Calculated properties

HSE predicts that Al on Si's site next to interstitial O in β-Si3N4 (space group P63/m) (remark: the host may rearrange around Al_Si–O_i(-3)) has a total magnetic moment in charge state -3 of 0 Bohr magnetons. HSE predicts that the V_Zr–Cl_O pair in monoclinic ZrO2 (space group P2_1/c, no. 14) (remark: Cl_O–v_Zr(+1) can rearrange into a lower defect; the host may rearrange around Cl_O–v_Zr(+1); Cl_O–v_Zr can rearrange into a lower defect) has a total magnetic moment in charge state +1 of 0 Bohr magnetons. HSE gives the N_O–Mg_Zn pair in ZnO a total magnetic moment in charge state 0 of 1 Bohr magnetons and a total magnetic moment in charge state -1 of 0 Bohr magnetons. HSE predicts that the N_O–Ba_Hf pair in m-HfO2 (remark: Ba_Hf–N_O(+4) may not be converged; the host may rearrange around Ba_Hf–N_O(+4)) has a total magnetic moment in charge state +4 of 1 Bohr magnetons. HSE predicts that La on Hf's site next to Ta on Hf's site in HfZrO4 (space group Pc) (an ordered alloy) (remark: the host may rearrange around La_Hf–Ta_Hf(+2)) has a total magnetic moment in charge state +2 of 2 Bohr magnetons. HSE gives Si on La's site next to interstitial H in hexagonal La2O3 (space group P-3m1) a total magnetic moment in charge state +2 of 0 Bohr magnetons, a total magnetic moment in charge state 0 of 0 Bohr magnetons and a total magnetic moment in charge state -2 of 0 Bohr magnetons. HSE gives the V_Al–Si_Al pair in theta-Al2O3 (remark: the host may rearrange around Si_Al–v_Al(0); another spin is within 0.1 eV) a total magnetic moment in charge state 0 of 2 Bohr magnetons. HSE gives the Si_C–B_C pair in 4H-SiC (space group P6_3mc, no. 186) a total magnetic moment in charge state +1 of 0 Bohr magnetons, a total magnetic moment in charge state 0 of 1 Bohr magnetons and a total magnetic moment in charge state -1 of 0 Bohr magnetons. HSE predicts that the V_Al–F_O pair in rhombohedral LaAlO3 (remark: a level of F_O–v_Al may be missing) has a total magnetic moment in charge state -2 of 0 Bohr magnetons. HSE gives the H_i–Na_Sn pair in tetragonal SnO a total magnetic moment in charge state 0 of 0 Bohr magnetons.